Calculated properties

1. CsCl-type TaMo: AM05 cell volume 32.69 Å³, number of atoms in the cell 2, volume per atom 16.35 Å³
2. ZrNb₂WS₈ (space group P3m1): vdW-DF3-opt2 unit cell volume 235.6 Å³, number of formula units Z 1
3. BaMgO₂ (space group P4/mmm): r2SCAN+U cell volume (4 atoms) 63.92 Å³
4. Pb₃Zn₄Se₇ (space group Cm): r2SCAN cell volume V 797.4 Å³, number of atoms in the cell 28
5. Zn₁₀Ti₁₉O₄₈ (space group P2/m): HSE06 conventional cell volume (Z = 1) 883.2 Å³, volume per atom 11.47 Å³
6. Mg3RhGa (space group Cmcm): r2SCAN unit cell volume (20 atoms) 358.2 Å³
7. AuSn (space group Cmcm): PBEsol cell volume V 171.8 Å³, number of formula units Z 4
8. Rb6H4IBr (space group C2/m): PBEsol volume of the conventional unit cell (24 atoms) 769.5 Å³
9. Sc₂PbS₄ (space group R3̄m): r2SCAN+D3(BJ) conventional cell volume (hexagonal axes, 21 atoms) 535.9 Å³
10. CuCd2InS4 (space group I-42m): r2SCAN cell volume 372.4 Å³, number of formula units Z 2
11. YLiO₂ (space group P6₃/mmc): MACE-MPA-0 (machine-learned potential) volume of the conventional unit cell 124.4 Å³, number of formula units Z 2
12. SrHf₄Se₈ (space group R3̄m): r2SCAN cell volume (hexagonal axes, Z = 3) 1087 Å³, volume per atom 27.88 Å³